Calculated properties

hafnium zirconium oxide (HfZrO₄) (Pc, No. 7), Sc_Hf-Y_Zr, alloy in an ordered configuration; HSE06; metastable (0/-) acceptor level above the valence band: 1.19 eV; metastable (0/-) acceptor level below the conduction band: 4.40 eV; metastable (-/2-) double acceptor level above the valence band: 0.94 eV; metastable (-/2-) double acceptor level below the conduction band: 4.65 eV
monoclinic HfO2 (P21/c), Lu on Hf's site next to Sr on Hf's site; HSE06 (remark: the host may rearrange around Lu_Hf–Sr_Hf(-1)); metastable (-/2-) double acceptor level above the valence band: 1.90 eV; metastable (-/2-) double acceptor level below the conduction band: 3.79 eV
beta-Ga2O3 (C2/m), In on Ga's site next to interstitial Ga; HSE06; metastable (3+/2+) triple donor level above the valence band: 3.64 eV; metastable (3+/2+) triple donor level below the conduction band: 0.54 eV; metastable (2+/+) double donor level above the valence band: 3.43 eV; metastable (2+/+) double donor level below the conduction band: 0.75 eV
A-type La₂O₃, Al_La-V_La; HSE06 (remark: Al_La–v_La can rearrange into a lower defect); metastable (2-/3-) triple acceptor level above the valence band: 1.15 eV; metastable (2-/3-) triple acceptor level below the conduction band: 4.16 eV